Calculated properties

Within GFN1-xTB (tight binding), Al3 As3 Ga1 P1 (R3m) is found to have a volume of the unit cell (hexagonal axes) of 527.1 Å³ and a number of formula units Z of 3.
Cu1 S6 Sc1 Ti2 (P-31m) was studied in r²SCAN+rVV10, where its volume of the unit cell (Z = 1) equals 179.7 Å³.
As5 Pd6 Sr2 (I4/mmm) was studied in r²SCAN, where its volume of the unit cell (26 atoms) equals 497.6 Å³.
B1 Nb1 V1 (I4/mmm) was studied in rVV10+SOC, where its volume of the unit cell (Z = 4) equals 147.4 Å³.